Simulation summary

formula & symmetry & case & method & remark & result \\
\hline
Cd4Te3Se & P-43m & F on Se's site & DD-RSH-CAM & - & (-/+) CTL above the VBM 1.62 eV; (-/+) CTL below the CBM 0.22 eV \\
baddeleyite (ZrO$_{2}$) & - & pair made of a Nb atom occupying a Zr lattice site and a Ca atom occupying a Zr lattice site & PBE0 & - & (2-/-) CTL above the VBM 4.61 eV; (3-/2-) CTL above the VBM 5.23 eV \\
Hg1 Mg3 S4 & P$\bar{4}$3m, #215 & S interstitial & r2SCAN with HSE06 band edges & further charges may be stable & (0/2+) CTL above the VBM 0.78 eV; (0/2+) CTL below the CBM 2.20 eV \\
Ba2 S4 Zr1 & I4/mmm, #139 & missing S atom, Wyckoff position 4e at (0, 0, 0.16) & DD-RSH-CAM & further charges may be stable; The perfect crystal gains by a distortion that a defect or a carrier set off in another calculation, so it is probably unstable at 0 K, and these numbers are for the undistorted form & (+/2+) CTL above the VBM 1.71 eV; (+/2+) CTL below the CBM 0.01 eV; (0/+) CTL above the VBM 1.72 eV; (0/+) CTL below the CBM 0.00 eV \\
monoclinic Bi$_{4}$Ti$_{3}$O$_{12}$ & - & O interstitial & r2SCAN with HSE06 band edges & further charges may be stable & (2-/0) CTL above the VBM 1.86 eV; (2-/0) CTL below the CBM 1.97 eV \\
Cu2 Se3 Si1 & Cc, #9 & N atom occupying a Se lattice site, 4a position with (x, y, z) = (0.39, 0.08, 0.14) & r2SCAN with HSE06 band edges & - & (-/0) CTL above the VBM 0.05 eV; (-/0) CTL below the CBM 1.35 eV \\
Ga1 P1 & - & Te atom occupying a P lattice site & HSE06 hybrid DFT & the host may rearrange around Te_P(-1); at or just beyond a band edge in HSE06 & (-/+) CTL above the VBM 2.32 eV; (-/+) CTL below the CBM -0.09 eV \\
Ca3(BO3)2 & R-3c & Cl on O's site & DD-RSH-CAM & - & (-/+) CTL above the VBM 6.17 eV; (-/+) CTL below the CBM 2.62 eV \\
stannite Cu2ZnGeSe4 & I-42m & F on Se's site & r2SCAN with HSE06 band edges & - & (-/+) CTL above the VBM 0.47 eV; (-/+) CTL below the CBM 0.33 eV \\
ZnBeSe2 & I-42d & Zn on Se's site & r2SCAN with HSE06 band edges & - & (2-/-) CTL above the VBM 3.19 eV; (2-/-) CTL below the CBM 0.42 eV \\
Bi2 O5 Te1 & Aem2, #39 & Cl atom occupying an O lattice site, Wyckoff site 4c, atomic coordinates 0.21, 0.25, 0.35 & r2SCAN+rVV10 with HSE06 band edges & - & (-/+) CTL above the VBM 2.75 eV; (-/+) CTL below the CBM 0.39 eV \\
Ruddlesden-Popper Sr2SnO4 & I4/mmm & F on O's site, site 4e at 0 0 0.16 & r2SCAN with HSE06 band edges & - & (-/+) CTL above the VBM 3.88 eV; (-/+) CTL below the CBM 0.63 eV \\
Al1 Fe1 Ir1 Ti1 & F$\bar{4}$3m, #216 & C atom occupying an Al lattice site & r2SCAN with HSE06 band edges & - & (0/+) CTL above the VBM 0.32 eV; (0/+) CTL below the CBM 1.30 eV \\
Co1 H6 K1 Sr1 & F$\bar{4}$3m, #216 & Y atom occupying a Sr lattice site & DD-RSH-CAM & further charges may be stable & (0/+) CTL above the VBM 5.04 eV; (0/+) CTL below the CBM 1.88 eV \\
tetragonal LaNbO$_{4}$ & - & missing O atom & r2SCAN with HSE06 band edges & - & (+/2+) CTL above the VBM 3.46 eV; (+/2+) CTL below the CBM 2.32 eV; (0/+) CTL above the VBM 3.98 eV; (0/+) CTL below the CBM 1.79 eV; (-/0) CTL above the VBM 5.02 eV; (-/0) CTL below the CBM 0.76 eV \\
CaAl2O4 & P21/c & Ho on Ca's site, site 4e at 0.47 0.24 0.15 & r2SCAN with HSE06 band edges & further charges may be stable; 4f levels left out & (0/+) CTL above the VBM 5.80 eV; (0/+) CTL below the CBM 0.46 eV \\
Cu2 Mo1 Se4 & P$\bar{4}$2m, #111 & Mo-on-Se antisite & r2SCAN+rVV10 with HSE06 band edges & - & (-/0) CTL above the VBM 1.18 eV; (-/0) CTL below the CBM 0.18 eV \\
Cu1 La3 O2 S3 & Pnma, #62 & Co atom occupying a Cu lattice site & HSE06 hybrid DFT & - & (0/+) CTL above the VBM 1.19 eV; (0/+) CTL below the CBM 0.64 eV \\
Mg3 O6 Te1 & R3, #146 & F atom occupying an O lattice site, Wyckoff 9b, (x, y, z) = (0.05, 0.37, 0.28) & r2SCAN with HSE06 band edges & - & (0/+) CTL above the VBM 3.84 eV; (0/+) CTL below the CBM 1.20 eV; (-/0) CTL above the VBM 4.17 eV; (-/0) CTL below the CBM 0.87 eV \\
Ba1 O3 Zr1 & R$\bar{3}$c, #167 & Ba-on-Zr antisite & r2SCAN with HSE06 band edges & - & (2-/0) CTL above the VBM 1.46 eV; (2-/0) CTL below the CBM 3.25 eV \\
4H-SiC & P6$_{3}$mc, #186 & pair made of a P atom occupying a C lattice site and a N atom occupying a C lattice site & r2SCAN meta-GGA & - & (+/2+) CTL above the VBM 2.16 eV; (0/+) CTL above the VBM 2.29 eV \\
skippenite (Bi2TeSe2) & R-3m & interstitial Te & r2SCAN+rVV10 with HSE06 band edges & further charges may be stable & (0/4+) CTL above the VBM 0.60 eV; (0/4+) CTL below the CBM 0.59 eV \\
Lu1 O6 Y3 & C2, #5 & Zr atom occupying an Y lattice site, Wyckoff site 4c, atomic coordinates 0.22, 0.53, 0.47 & DD-RSH-CAM & - & (0/+) CTL above the VBM 6.20 eV; (0/+) CTL below the CBM 0.82 eV; (-/0) CTL above the VBM 6.29 eV; (-/0) CTL below the CBM 0.74 eV \\
β-Ga2O3 & C2/m & Fe on Ga's site next to Hf on Ga's site & r2SCAN meta-GGA & - & (0/+) CTL above the VBM 2.63 eV \\
bixbyite Y$_{2}$O$_{3}$ & - & pair made of a missing Y atom and a F atom occupying an O lattice site & r2SCAN meta-GGA & the host may rearrange around F_O–v_Y(+1) & (2-/+) CTL above the VBM 0.79 eV \\
Si & - & pair made of a substitutional Zn impurity and a substitutional N impurity & r2SCAN meta-GGA & - & (-/0) CTL above the VBM 0.09 eV \\
rock-salt PbSe & - & Er atom occupying a Pb lattice site & r2SCAN+rVV10 with HSE06 band edges & further charges may be stable; 4f levels left out & (0/+) CTL above the VBM 0.72 eV; (0/+) CTL below the CBM 0.00 eV \\
Sc4In2O9 & P-3c1 & interstitial O & HSE06 hybrid DFT & - & (+/2+) CTL above the VBM 0.26 eV; (+/2+) CTL below the CBM 5.16 eV; (0/+) CTL above the VBM 0.56 eV; (0/+) CTL below the CBM 4.87 eV; (2-/0) CTL above the VBM 2.99 eV; (2-/0) CTL below the CBM 2.43 eV \\
Ge1 In1 La1 S4 & P2$_{1}$, #4 & La-on-In antisite & r2SCAN+rVV10 with HSE06 band edges & further charges may be stable & (0/2+) CTL above the VBM 1.14 eV; (0/2+) CTL below the CBM 1.03 eV \\
Bi3 O7 Sb1 & P$\bar{1}$, #2 & Bi interstitial & r2SCAN with HSE06 band edges & - & (+/3+) CTL above the VBM 2.38 eV; (+/3+) CTL below the CBM 1.15 eV \\
Ag1 Al2 Cu1 S4 & I$\bar{4}$2m, #121 & Mg atom occupying an Al lattice site & r2SCAN with HSE06 band edges & - & (-/0) CTL above the VBM 0.25 eV; (-/0) CTL below the CBM 2.33 eV \\
In1 Nb1 O4 & C2/m, #12 & Nb interstitial & HSE06 hybrid DFT & - & (+/2+) CTL above the VBM 3.51 eV; (+/2+) CTL below the CBM 1.54 eV; (0/+) CTL above the VBM 4.84 eV; (0/+) CTL below the CBM 0.21 eV \\